compound  functional  remark  result
cubic Li₂Te(110)/half-Heusler YPtSb(110)  r2SCAN+rVV10  -  W_sep 1.19 J/m2; shortest interfacial contact distance 2.63 angstrom; interfacial dipole shift -0.419 eV
TaN(10-10) (P-6m2)/tetragonal GeO₂(100)  r2SCAN+rVV10  this method failed a lab check: work of separation  W_sep 1.28 J/m2
α-Al(100)/tetragonal AgLaOS(102)  r2SCAN+rVV10  this method failed a lab check: work of separation  W_sep 1.39 J/m2
trigonal La₂O₂Se(0001)/monoclinic CaGa₄O₇(110)  r2SCAN+rVV10  -  W_sep 1.59 J/m2; shortest interfacial contact distance 1.83 angstrom; interfacial dipole shift -0.861 eV
half-Heusler YPtSb(110)/rhombohedral MgAl₂Se₄(0001)  r2SCAN+rVV10  -  W_sep 0.357 J/m2; shortest interfacial contact distance 2.94 angstrom; interfacial dipole shift 0.395 eV
bilayer LiOH  r2SCAN+rVV10  -  work of separation W_sep 0.303 J/m2; interlayer shear stiffness 6.02 GPa/nm; interlayer gap measured between outermost atom centers 0.581 angstrom
hexagonal TaSi₂(10-10)/trigonal SiO₂(01-11), fit 2  r2SCAN+rVV10  this method failed a lab check: work of separation  W_sep 1.70 J/m2
Pnma Ca2Sn(001) on F-43m ZnS(100)  r2SCAN+rVV10  -  W_sep 1.68 J/m2; shortest interfacial contact distance 2.58 angstrom; interfacial dipole shift -2.87 eV
hexagonal TaSi₂(0001)/tetragonal ZrH₂(101), fit 2  r2SCAN+rVV10  -  W_sep 2.76 J/m2; shortest interfacial contact distance 1.94 angstrom; contact potential Vc 0.493 eV
P4/nmm LaOF(001) on I4/mmm Ca4Bi2O(001)  r2SCAN+rVV10  -  W_sep 0.98 J/m2; shortest interfacial contact distance 2.18 angstrom; interfacial dipole shift -0.06 eV
tetragonal YB₄(100)/hexagonal CaAgAs(0001)  r2SCAN+rVV10  this method failed a lab check: work of separation  W_sep 1.70 J/m2